Calculated properties

Formula, Symmetry, System, Theory, Result
Ag2HPO4, P3112, -, DFT (r2SCAN), density 5.21 g/cm³
GaBaGe, "P6₃/mmc, hexagonal", "point defect La(Ba) (site 2 of 2), 1 in 12", DFT (r2SCAN), lattice constant a 4.327 Å; lattice constant c 20.36 Å; mean distance from the doped site to its 12 nearest neighbours 3.464 Å; change in volume per atom -1.437 %
chlorine azide, "Cmc2₁, orthorhombic", at 2 GPa, rVV10, lowest optical phonon at the zone centre (negative if imaginary) 80.61 cm⁻¹
ScBi₂Na₃Se₆, "C2/m, monoclinic", -, r2SCAN+rVV10, field gradient Vzz (Bi) -0.98 ×10²¹ V/m²; field gradient's asymmetry (Bi) 0.64; quadrupole coupling size (Bi) 9.97 MHz; highest NQR line (Bi) 1.61 MHz; field gradient Vzz (Sc) 0.065 ×10²¹ V/m²; field gradient's asymmetry (Sc) 0.72
Rh₆La₃Sb₂, "Im3̄m, cubic", -, DFT (r2SCAN), field gradient Vzz (Sb) -25.2 ×10²¹ V/m²; field gradient's asymmetry (Sb) 0.00; quadrupole coupling size (Sb) 331 MHz; highest NQR line (Sb) 99.2 MHz
cubic SrMg(110)/trigonal GeO₂(101̄1), -, -, r2SCAN+rVV10, shortest distance across 2.00 Å
RhFe₃NbZr, "R3m, rhombohedral", -, DFT (r2SCAN), shear modulus 78 GPa; Young's modulus 202 GPa
La₆CaSe₈, "Fm3̄m, cubic", -, r2SCAN+rVV10, plasma frequency 3.79 eV; rms Fermi velocity 7.16 ×10⁵ m/s; resistivity times mean free path 25.0 ×10⁻¹⁶ Ω m²